We ran r²SCAN on AuCu14Ni [Amm2, #38] and found that its heat of formation is 0.0 eV atom⁻¹.

When Cs2ZnZr2F12·6H2O [P2_1/c, #14] is calculated with r²SCAN, the heat of formation is -2.3 eV atom⁻¹.

We ran r2SCAN with HSE06 band edges on a Nd atom occupying a Te lattice site in MgTe2O5 [Pbcn, #60] (remark: further charges may be stable; 4f levels left out) and found that its (0/−1) defect level above the top of the valence band is 0.81 eV and its (0/−1) defect level below the bottom of the conduction band is 2.56 eV.

We ran r2SCAN+U on CaV4O20P4 [P-1, #2] and found that its energy above the convex hull is 115 meV/atom and its density is 3.37 g/cm3.

When a (110)-oriented NiIrScY surface [F-43m, #216] (4.6 Å thick film) is calculated with HISS, the computed electronic band gap is 0.0 eV.

When Mn2EuO3 [P-3m1, #164] is calculated with r2SCAN+U, the magnetic moment per atom is 0.0 μB/atom.

We ran r²SCAN on AlCoFe2C [P4/mmm, #123] (1.5 GPa) and found that its computed electronic band gap is 0.0 eV.

We ran r2SCAN+rVV10 with HSE06 band edges on I41/amd ZrSiO4(100) on P63/mmc WSe2(0001) and found that its valence band step from WSe2 to ZrSiO4 is -3.92 eV and its conduction band step from WSe2 to ZrSiO4 is 1.16 eV.

We ran r²SCAN on amorphous Mo0.64Nb0.36 (remark: a learned potential made the glass) and found that its resistivity ρ at 300 K (Kubo-Greenwood) is 104 μΩ cm.

We ran r2SCAN+rVV10 on Sn3Ge3Se2Te4 [Cm, #8] (4.5 GPa) and found that its computed lowest direct bandgap is 0.215 eV.

We ran r²SCAN on TaTi4N4 [I4/m, #87] and found that its heat of formation is -1.7 eV atom⁻¹.

When Sn4MnTe5 [I4, #79] is calculated with PBEsol+SOC (remark: not the ground state), the maximum atom-resolved spin moment is 4.229 Bohr magnetons and the largest orbital moment magnitude on any atom is 0.032 Bohr magnetons.

We ran r2SCAN+rVV10 on InAlSnO4 [Pnma] and found that its mean atomic volume is 16 A^3/atom.

We ran G0W0 from r2SCAN on PtIr2V3 [P4/mmm, #123] (start: r²SCAN) and found that its G0W0 electron lifetime at 2 eV is 3.7 fs, its electron inelastic mean free path λ at 2 eV in the G0W0 approximation is 1.0 nm, its G0W0 quasiparticle lifetime of holes 2 eV below the Fermi level is 6.0 fs, its G0W0 hole inelastic mean free path at 2 eV is 2.6 nm and its electron inelastic mean free path λ at 5 eV in the G0W0 approximation is 0.9 nm.

When a (110)-oriented τ-Al3Co20B6 surface is calculated with r²SCAN, the γ_surf is 2.5 J/m².

We ran r²SCAN on Al3Ir [P6_3/mmc, #194] (remark: without LO-TO splitting) and found that its maximum zone-center phonon frequency (no LO-TO splitting) is 425 cm⁻¹.

We ran r²SCAN on AlGaMgO4 [P4_122, #91] and found that its average LO phonon energy is 90 meV.

We ran HSE06 on WMoSiGe3 [Amm2, #38] (periodic 1/1 multilayer) and found that its mean atomic volume is 14 A^3/atom.

We ran r²SCAN on PtIr2NiLa6 [R3, #146] and found that its spectral reflectance R(λ) at 450 nm is 45 %, its spectral reflectance R(λ) at 550 nm is 44 %, its spectral reflectance R(λ) at 633 nm is 46 % and its spectral reflectance R(λ) at 650 nm is 47 %.

We ran r2SCAN+rVV10 on the orthorhombic ThS2(001)/hexagonal MoSe2(0001) interface and found that its interface separation energy is 0.383 J/m², its d_min (film–substrate) is 3.21 Å and its interface dipole (ID) is 0.802 eV.

When Sr3V2H2O5 [Immm] is calculated with r²SCAN, the size of the H NMR quadrupolar coupling C_Q is 0.071 MHz and the maximum hydrogen nuclear quadrupole resonance (NQR) frequency is 0.054 MHz.

We ran r²SCAN on Pt3PdSr2Sb4 [P-4m2, #115] and found that its DOS at the Fermi level (SOC included) is 0.48 per eV per atom.

We ran r2SCAN with HSE06 band edges on a ScSn2 contact to 3C-SiC(110) (remark: this method failed its lab check) and found that its φ_Bn is 0.64 eV and its φ_Bp is 1.58 eV.

We ran r2SCAN+U on VNb3O8 [Cm, #8] and found that its magnetic moment per atom is 0.3 μB/atom.

We ran r2SCAN+rVV10 on BaSrMnS3 [Pnma] (at 600 K) and found that its cutoff frequency for 50% of the phonon heat transport is 42 cm⁻¹ and its cutoff frequency for 90% of the phonon heat transport is 110 cm⁻¹.

When PtCuAg [P3m1] is calculated with r²SCAN, the interband ε_2 averaged over 800–2500 nm is 33.

We ran r2SCAN + spin-orbit coupling on Mn3ZnF8 [C222, #21] and found that its magnetic anisotropy constant K is 0.17 MJ/m³, its magnetocrystalline energy is 0.063 meV per magnetic atom, its anisotropy field B_a is 1.3 T, its magnetic hardness parameter is 1.40, its theoretical (BH)_max is 22 kJ/m³ and its spin magnetisation is 0.33 T.

We ran Stillinger-Weber (force field) on Zn4HgSTe4 [R3m, #160] (+0.5% strain applied along the [1-100] axis) and found that its minimum optical phonon frequency ω_min at the Γ point (imaginary modes negative) is 30.36 cm⁻¹.

We ran r²SCAN on PtSc2Y [Cmcm, #63] and found that its Y 4d electron count per atom (filled states) is 2.1, its occupied Y 4d band center relative to the Fermi level is -1.32 eV, its Sc 3d electron count per atom (filled states) is 1.8, its occupied Sc 3d band center relative to the Fermi level is -1.58 eV, its Pt 5d electron count per atom (filled states) is 8.9 and its occupied Pt 5d band center relative to the Fermi level is -3.87 eV.

We ran r2SCAN+rVV10 on Ta4AgS8 [Pm, #6] and found that its EFG V_zz (Ag) is -11.0 ×10²¹ V/m² and its quadrupole asymmetry parameter for silver is 0.17.

We ran r²SCAN on KMn(CN)3 [P21/c] and found that its N 2p electron count per atom (filled states) is 3.8 and its barycentre of the filled part of the N 2p band referenced to the valence band edge E_v is -4.78 eV.

When Al4Ni15Co [P4/mmm, #123] is calculated with r²SCAN, the mean atomic volume is 11 A^3/atom.